[DFT (r2SCAN)] rhombohedral Ir2Ta2Ti5C6(0001) surface in No. 166, slab: large: adsorption energy of F by r2SCAN = 0.25 eV